DFT results

[r²SCAN] Ca3 O12 Si3 Y2 (No. 230), temp. 600 K: frequency at 50% cumulative lattice thermal conductivity = 59 1/cm, frequency at 90% cumulative lattice thermal conductivity = 295 1/cm
[r²SCAN+rVV10] C2 Cd1 Li2 O6 (No. 148): E above hull = 30 meV atom⁻¹, crystal binding energy relative to isolated atoms = 5.16 eV per atom, mass density = 3.70 g/cm³